First-principles data

Crystal	Space group	Theory	Result
MgKSb	#129	AM05	unit cell volume 191.1 Å³; number of atoms in the cell 6; volume per atom 31.86 Å³
HgNa3F6	#146	optPBE-vdW	volume of the unit cell (hexagonal axes, 30 atoms) 449.1 Å³; volume per atom 14.97 Å³
ordered InP0.375As0.625	#38	GFN1-xTB (tight binding)	unit cell volume (32 atoms) 878.6 Å³; volume per atom 27.46 Å³
SnGeSi	#74	GFN1-xTB (tight binding)	unit cell volume (12 atoms) 313.5 Å³; volume per atom 26.12 Å³
Fe15GaGe4	P4/mmm	DFT (r2SCAN)	unit cell volume (Z = 1) 244.6 Å³
Nb3VCN2	Immm	DFT (r2SCAN)	cell volume 161.6 Å³; number of formula units Z 2
FeBiO3	#221	DFT (PBEsol)	cell volume V 54.68 Å³; number of atoms in the cell 5; volume per atom 10.94 Å³
In3GaAs3Bi	P4/mmm	r²SCAN+rVV10	cell volume 192.3 Å³; number of atoms in the cell 8
Ca3N2	P63/mmc	PET-OMAD-S (machine-learned potential)	volume of the conventional unit cell (Z = 2) 185.7 Å³; volume per atom 18.57 Å³
Bi2SnSe2Te2	#160	vdW-DF2	volume of the conventional unit cell (hexagonal axes) 762.7 Å³; number of formula units Z 3
Ga2Al2PAs3	Amm2	PBE+D3	unit cell volume (16 atoms) 366.9 Å³; volume per atom 22.93 Å³
ordered GaP0.75As0.25	#156	SCAN+rVV10	cell volume 165.6 Å³; number of atoms in the cell 8
Mo2TaC3	#187	DFT (r2SCAN)	unit cell volume 128.5 Å³; number of formula units Z 2
B1 MgO	-	DFT (r2SCAN)	unit-cell volume (8 atoms) 73.82 Å³; volume per atom 9.228 Å³
Janus PtSSe	#156	PBE+D3(BJ)	unit cell volume 54.92 Å³; number of atoms in the cell 3
B2 PdLu	-	LAK	cell volume (Z = 1) 42.06 Å³